Simulation summary

PtGeSe (Pca21), selenium-site iodine (I_Se) by DD-RSH-CAM (remark: further charges may be stable) -> (+1/0) charge transition level above the VBM 0.65 eV, (+1/0) charge transition level below the CBM 0.00 eV